Computed values

## Ba3Cr2O7 [P-1, no. 2]
r2SCAN+U results
volume scaling exponent of the magnetic moment: 0.34
inverse volume compressibility: 95.3 GPa

## ErRhSn [P-62m, no. 189]
r2SCAN results
Er 5d PDOS at EF (states/eV/Er atom): 0.48
Rh 4d PDOS at EF (states/eV/Rh atom): 0.48
Sn 5s PDOS at EF (states/eV/Sn atom): 0.015
Sn 5p PDOS at EF (states/eV/Sn atom): 0.52

## mu-Nb6Fe7 [R-3m, no. 166]
r2SCAN results
largest local spin moment inside an integration sphere: 2.72 μB

## Ga2STe2 [Imm2], +0.75% biaxial strain in the (100) plane
DSH results
calculated lowest direct bandgap: 2.701 eV

## Fe13Si2 [C2/m, no. 12]
r2SCAN results
mass per unit volume: 7.53 g cm⁻³

## WNbCSn [P-3m1, no. 164]
PBEsol results
ρ(300 K): 32.1 μΩ·cm

## Rb2TeF6 [I4/m, no. 87]
HSE06 results
calculated Eg (direct): 5.53 eV
calculated E_gap with SO coupling: 5.20 eV
calculated SOC-corrected minimum direct gap: 5.28 eV

## C26H18Br2Cl2CuN4O6S2 [P-1, no. 2]
r2SCAN+rVV10 results
valence band effective density of states Nv at 300 K: 3.3e+20 per cm³
VB1–VB2 splitting in the spin channel of the VBM: 0.13 eV
energy separation between the spin-up and spin-down valence-band maxima: 0.03 eV

## gadolinium orthoniobate(010) surface [C2/c, no. 15], terminated by 2 O, with Gd beneath
r2SCAN results
outward relaxation of surface O atoms relative to the slab center: -0.04 Å

## Co3Rh2 [Immm, no. 71]
r2SCAN results
average interband dielectric loss factor ε″ over the 800–2500 nm band: 46

## Cs3NaMo2O8 [P-3m1], (11-20) surface, ending in 2 O over Cs3NaMo2O4, from the bulk band edges
HSE06 results
surface electron affinity χ: 1.63 eV

## AgCu2O4 [Imma, no. 74], (010) biaxial strain, ε = -1.5%
rSCAN results
D(E) averaged from about 0.4 eV below to about 0.4 eV above EF: 0.435 states/eV per atom